At the r2SCAN+rVV10 level, the Li(100) [Im-3m]/NbP(001) [I4_1md] interface shows a shortest distance across of 2.44 Å.
According to r2SCAN+rVV10, C4H10O6Zn (space group C2/c, No. 15) has an elastic constant (C44) of 13.2 GPa, an elastic constant (C55) of 6.3 GPa, an elastic constant (C66) of 8.2 GPa, an elastic constant (C15) of 0.6 GPa, an elastic constant (C25) of -3.7 GPa and an elastic constant (C35) of 0.8 GPa.
At the G0W0 from r2SCAN level, Sc6ReO12 (space group R-3, No. 148) (start: r²SCAN) shows a splitting of the conduction edge between the spins by G0W0 from r2SCAN of 0.30 eV and a splitting of the valence edge between the spins by G0W0 from r2SCAN of 2.24 eV.
At the r2SCAN with HSE06 band edges level, Va_Zn in Ag2Zn3F8 (space group C2/m, No. 12) (2a position (0, 0, 0), optimal growth conditions for forming this defect) (remark: further charges may be stable) shows a formation energy with Fermi level at valence band top (charge -1) of 1.25 eV and a formation energy with Fermi level at valence band top (charge -2) of 4.06 eV.
At the r2SCAN shifted to the HSE06 gap level, CuGeO3 (space group Pbam, No. 55) shows a refractive index at 589 nm (along a) of 1.78, a refractive index at 589 nm (along b) of 1.87 and a refractive index at 589 nm (along c) of 1.95.
According to r2SCAN+rVV10 with HSE06 band edges, Va_Se in Ba2OSe (space group Pmn2_1, No. 31) (growth conditions giving the lowest defect formation energy) (remark: further charges may be stable) has a formation energy with Fermi level at valence band top (charge +2) of -4.13 eV, a formation energy with Fermi level at valence band top (charge +1) of -2.66 eV and a formation energy with Fermi level at valence band top (charge 0) of -0.07 eV.
At the r2SCAN level, Na3POS3 (100) (space group Cmc2_1, No. 36) (Na termination above S) shows a filled surface states above valence top of 0.19 eV and a tensile surface stress averaged over directions of 0.2 N/m.
According to PET-OMAD-S+D3(BJ) (machine-learned potential), In2GaP2As (space group C2, No. 5) has a formation energy of -0.2 eV per atom.
At the MACE-MPA-0 (machine-learned potential) level, AuBiOS (space group Cmme, No. 67) shows a volume of 19 Å³ per atom.
According to r2SCAN, rhombohedral Cr2Se3 (remark: may be too low, without LO-TO splitting) has a highest phonon frequency of 287 cm-1.
According to optB88-vdW, beta-PbO (remark: doubtful: it relaxed to a cell whose proportions differ from the given one's by over 8%) has a shear modulus (Hill average) of 12.62 GPa, a Young's modulus (Hill average) of 33.60 GPa and a Poisson's ratio (Hill average) of 0.331.
At the r2SCAN level, SrZn2BeO4 (space group I-42m) shows a net magnetic moment of 0.0 μB per atom.